crystal	symmetry	case	method	remark	result
MgZn7O8	Cm	Mg on Zn's site, site 2a at 0.58 0 0.67, in the growth that favours it most	r²SCAN with HSE06 band edges	-	formation energy (charge 0, Fermi level at VBM) 0.11 eV
CaO	-	Ca-site Na (Na_Ca), in the growth environment that most promotes this defect	r²SCAN with HSE06 band edges	further charges may be stable	formation energy (charge 0, Fermi level at VBM) 0.91 eV; formation energy (charge -1, Fermi level at VBM) 1.72 eV
3C-SiC	F-43m	In on Si's site, in the growth that favours it most	r²SCAN with HSE06 band edges	further charges may be stable	formation energy (charge 0, Fermi level at VBM) 4.23 eV; formation energy (charge -1, Fermi level at VBM) 4.83 eV
orthorhombic Li2MgBr4	Cmmm	Mg-site Al (Al_Mg), in the growth environment that most promotes this defect	r²SCAN with HSE06 band edges	further charges may be stable	formation energy (charge +1, Fermi level at VBM) -2.63 eV; formation energy (charge 0, Fermi level at VBM) 1.66 eV; formation energy (charge -1, Fermi level at VBM) 5.91 eV
monoclinic YCuTeS	P2_1/c	Te-site N (N_Te), in the growth environment that most promotes this defect	r²SCAN with HSE06 band edges	-	formation energy (charge 0, Fermi level at VBM) 3.09 eV; formation energy (charge -1, Fermi level at VBM) 3.10 eV
monoclinic C12H16CaK2N12O16	C2/m	N-site S (S_N), Wyckoff 4g, x = 0, y = 0.15, z = 0, equilibrium with the decomposition phases	r²SCAN+rVV10 with HSE06 band edges	further charges may be stable	formation energy (charge 0, Fermi level at VBM) 4.12 eV; formation energy (charge -1, Fermi level at VBM) 7.82 eV
monoclinic Ba3In2P4	C2/c	In antisite on the Ba site (In_Ba), Wyckoff position 4e (0, 0.1, 0.25), at the chemical potential limit most favorable to the defect	r²SCAN+rVV10 with HSE06 band edges	further charges may be stable	formation energy (charge +1, Fermi level at VBM) 0.51 eV; formation energy (charge 0, Fermi level at VBM) 1.23 eV; formation energy (charge -1, Fermi level at VBM) 2.04 eV
Ag2W2O7	P-1	F on O's site, site 2i at 0.17 0.51 0.7, in equilibrium with the phases into which the crystal would decompose	r²SCAN with HSE06 band edges	further charges may be stable	formation energy (charge 0, Fermi level at VBM) 1.52 eV